Simulation summary

Crystal & Space group & Method & Remark & Result \\
\hline
BiTe & Fm-3m & LDA & - & unit cell volume 259.1 Å³; number of atoms in the cell 8 \\
V2CSi & R-3m, no. 166 & PET-OMAD-S (machine-learned potential) & - & unit cell volume (hexagonal axes) 134.4 Å³; number of atoms in the cell 12 \\
Ge2SSe & Pm, no. 6 & LDA & - & unit cell volume 327.6 Å³; number of formula units Z 4 \\
HgAuSe & C2/m, no. 12 & r2SCAN+rVV10 & - & unit cell volume (12 atoms) 298.7 Å³ \\
Ba2TlVO6 & I4/m, no. 87 & HSE & doubtful & unit cell volume (20 atoms) 275.4 Å³; volume per atom 13.77 Å³ \\
K2WMo2ReO12 & R-3m, no. 166 & r²SCAN & - & unit cell volume (hexagonal axes, Z = 3) 683.1 Å³ \\
C11H14BrNO3S & P-1, no. 2 & r2SCAN+rVV10 & - & unit cell volume (62 atoms) 613.8 Å³; volume per atom 9.900 Å³ \\
D019 Ni3Sn & - & OFR2 & - & unit cell volume 99.60 Å³; number of atoms in the cell 8 \\
InP & P63/mmc & GGA-PBE & - & unit cell volume (Z = 2) 86.43 Å³; volume per atom 21.61 Å³ \\
ThSi2-type BaGe2 & - & r2SCAN-L & - & unit cell volume (12 atoms) 337.7 Å³ \\
PdAuSn2 & P-3m1, no. 164 & r²SCAN & - & unit cell volume (4 atoms) 85.24 Å³ \\
ZrTaF6 & Fm-3m, no. 225 & r²SCAN & - & unit cell volume (32 atoms) 572.0 Å³ \\
C22H24Cl2Cu2F2N4O12 & P-1, no. 2 & r2SCAN+rVV10 & - & unit cell volume 629.7 Å³; number of atoms in the cell 68 \\
ordered MgSn0.5Si0.5N2 & Aem2, no. 39 & PET-OMat-S (machine-learned potential) & - & unit cell volume 402.2 Å³; number of atoms in the cell 32 \\
Sr8Ca7CrO16 & P-1, no. 2 & r²SCAN & - & unit cell volume 494.4 Å³; number of formula units Z 1 \\
Ga5NPAs3 & Imm2, no. 44 & MACE-MPA-0+D3(BJ) (machine-learned potential) & - & unit cell volume 392.8 Å³; number of formula units Z 2 \\
ZrCl4 & P21/c & r2SCAN+rVV10 & - & unit cell volume 531.0 Å³; number of formula units Z 4 \\
Ag6SbAsO8 & P23, no. 195 & GGA-PBEsol & - & unit cell volume (16 atoms) 233.0 Å³; volume per atom 14.56 Å³ \\
AgMnO2 & P6_3/mmc, no. 194 & GGA-PBEsol & not the ground state; doubtful: the run may have ended in a false, metastable or unconverged electronic or spin state & unit cell volume (8 atoms) 96.19 Å³; volume per atom 12.02 Å³ \\
HfZrO & P2/m, no. 10 & MACE-MPA-0 (machine-learned potential) & - & unit cell volume (6 atoms) 94.19 Å³ \\
Hf2TiC2 & C2/m, no. 12 & PET-OMat-S (machine-learned potential) & - & unit cell volume 281.9 Å³; number of formula units Z 4 \\
TeSe2O6 & P21/c & GGA-PBEsol & - & unit cell volume (18 atoms) 297.1 Å³ \\
PtGeTe & P2_13, no. 198 & GGA-PBEsol & - & unit cell volume (Z = 4) 243.8 Å³; volume per atom 20.32 Å³ \\
La2Al3Ge4 & Cmce, no. 64 & r²SCAN & - & unit cell volume 749.9 Å³; number of atoms in the cell 36 \\
CdHg5S4Te2 & P3m1, no. 156 & r²SCAN & - & unit cell volume (Z = 1) 346.8 Å³; volume per atom 28.90 Å³ \\
WCu & P4/nmm, no. 129 & GGA-PBE & - & unit cell volume (Z = 2) 57.47 Å³; volume per atom 14.37 Å³ \\
Y6Al2Sb & Immm & r²SCAN & - & unit cell volume 1017 Å³; number of formula units Z 4; volume per atom 28.24 Å³ \\
PbAgAsS4 & I-4, no. 82 & r²SCAN & doubtful: two programs disagree under PBEsol & unit cell volume 405.5 Å³; number of atoms in the cell 14 \\
Cd2HgZnSe4 & Cm & r²SCAN & - & unit cell volume 437.7 Å³; number of atoms in the cell 16; volume per atom 27.36 Å³ \\
ordered Mo0.5W0.5S1.5Te0.5 & P3m1, no. 156 & PBE+D3(BJ) & - & unit cell volume (6 atoms) 112.6 Å³; volume per atom 18.77 Å³ \\
MoAu6Al & P4/mmm, no. 123 & PET-OMat-S (machine-learned potential) & not the ground state & unit cell volume (Z = 1) 140.2 Å³ \\
ordered PtGe0.5Si0.5 & Pmc2_1, no. 26 & PET-MAD-S 1.6 (machine-learned potential) & - & unit cell volume (8 atoms) 126.5 Å³; volume per atom 15.81 Å³ \\